| crystal | space group | system | functional | remark | result |
|---|---|---|---|---|---|
| AgCaY2 | P4mm, #99 | - | r2SCAN | - | calculated E_g 0.00 eV |
| BaF7Fe2 | P-1, #2 | - | r2SCAN+U | - | C11 80.9 GPa; C12 46.0 GPa; C13 44.1 GPa; C22 109 GPa; C23 44.1 GPa; C33 90.5 GPa |
| Ca2ScPaN4 | P2/m | - | r2SCAN | - | hole effective mass at 9° from the a axis 0.62 m_e; m*_h,b 1.3 m_e; hole effective mass at 9° from the normal to the ab plane 3.0 m_e |
| ordered Cs0.25Rb0.75Br | Cmmm, #65 | - | r2SCAN+rVV10 | - | mean atomic volume 41.9 Å3/atom |
| AgGaHg2S4 | I-42m, #121 | Ga(Hg) center, growth conditions giving the lowest defect formation energy | r2SCAN with HSE06 band edges | - | energy of formation for net charge +1 with the electron chemical potential at the VBM -0.91 eV; energy of formation for net charge 0 with the electron chemical potential at the VBM 0.27 eV |
| Al7Cu2Nb2Ta | Cm, #8 | - | HSE06 | doubtful: it includes the strain energy of another functional's geometry | ΔH_f -0.28 eV/atom |
| P2Pb3S8 | P2_13, #198 | - | r2SCAN+rVV10 | - | mean Pb Bader volume 25.2 Å³; mean P Bader volume 10.1 Å³; mean S Bader volume 28.0 Å³ |
| As2Ba2Mn2O | C2/m, #12 | temperature: 600 K | r2SCAN | - | a-axis κ_ph within one 100 nm crystallite 1.6 W/(m K); b-axis κ_ph within one 100 nm crystallite 1.4 W/(m K); κ_L ∥ c (within one 100 nm grain) 1.1 W/(m K) |